Computed values

MnPdSb4 (P2/m), spins up-up-down-down
functional: HSE06
remark: doubtful: it includes the strain energy of another functional's geometry
ΔE vs. the calculation with initially parallel spins: -7.344 meV per Mn atom